Simulation summary

HSE06 + spin-orbit coupling run on Zn0.5625Mg0.4375S0.5Te0.5/Hg0.0625Cd0.9375S0.9375Se0.0625 interface on InP(001) finished: electron barrier from the first layer into the second = -1.251 eV, hole barrier from the first layer into the second = 0.675 eV, theoretical first layer's gap = 2.484 eV, theoretical second layer's gap = 1.908 eV
HSE06 + spin-orbit coupling run on Al0.25Ga0.75As/GaAs0.625Sb0.375 interface on GaAs(001) finished: electron barrier from the first layer into the second = -0.0716 eV, hole barrier from the first layer into the second = -0.693 eV, theoretical first layer's gap = 1.62 eV, theoretical second layer's gap = 0.859 eV
HSE06 + spin-orbit coupling run on MgS0.9375Te0.0625/Zn0.5Cd0.5S interface on GaAs(001) finished: electron barrier from the first layer into the second = -0.943 eV, hole barrier from the first layer into the second = -0.123 eV, theoretical first layer's gap = 3.631 eV, theoretical second layer's gap = 2.565 eV
HSE06 + spin-orbit coupling run on Al0.3125Ga0.6875Sb/Al0.5Ga0.5Sb interface on GaSb(001) finished: electron barrier from the first layer into the second = 0.119 eV, hole barrier from the first layer into the second = 0.082 eV, theoretical first layer's gap = 0.984 eV, theoretical second layer's gap = 1.184 eV
HSE06 + spin-orbit coupling run on Al0.625Ga0.375N/AlN interface on AlN(0001) finished: electron barrier from the first layer into the second = 0.644 eV, theoretical first layer's gap = 4.692 eV, theoretical second layer's gap = 5.636 eV
HSE06 + spin-orbit coupling run on AlSb/In0.6875Ga0.3125As0.8125Sb0.1875 interface on GaSb(001) finished: electron barrier from the first layer into the second = -1.299 eV, hole barrier from the first layer into the second = -0.020 eV, theoretical first layer's gap = 1.456 eV, theoretical second layer's gap = 0.137 eV
HSE06 + spin-orbit coupling run on Al0.875Ga0.125Sb/AlP0.0625Sb0.9375 interface on Al0.875Ga0.125Sb(110) finished: electron barrier from the first layer into the second = -0.055 eV, hole barrier from the first layer into the second = 0.074 eV, theoretical first layer's gap = 1.471 eV, theoretical second layer's gap = 1.490 eV
HSE06 + spin-orbit coupling run on In0.875Al0.125P/InP interface on InP(110) finished: electron barrier from the first layer into the second = -0.128 eV, hole barrier from the first layer into the second = -0.025 eV, theoretical first layer's gap = 1.537 eV, theoretical second layer's gap = 1.384 eV
a dielectric-dependent hybrid + spin-orbit coupling run on Ba0.5Ca0.5Sn0.25Ti0.75O3/BaTiO3 interface on BaTiO3(001) (remark: this method failed a lab check: barrier for electrons) finished: electron barrier from the first layer into the second = -0.096 eV
HSE06 + spin-orbit coupling run on Ge/Si0.15625Ge0.8125Sn0.03125 interface on Ge(110) finished: electron barrier from the first layer into the second = 0.003 eV, hole barrier from the first layer into the second = 0.081 eV, theoretical first layer's gap = 0.716 eV, theoretical second layer's gap = 0.801 eV
HSE06 + spin-orbit coupling run on Ge0.96875Sn0.03125/Si0.71875Ge0.25Sn0.03125 interface on Ge(001) finished: electron barrier from the first layer into the second = -0.463 eV, hole barrier from the first layer into the second = 0.457 eV, theoretical first layer's gap = 0.614 eV, theoretical second layer's gap = 0.608 eV
HSE06 + spin-orbit coupling run on AlSb/In0.3125Ga0.6875As0.4375Sb0.5625 interface on InAs(001) finished: electron barrier from the first layer into the second = -0.892 eV, hole barrier from the first layer into the second = -0.225 eV, theoretical first layer's gap = 1.419 eV, theoretical second layer's gap = 0.302 eV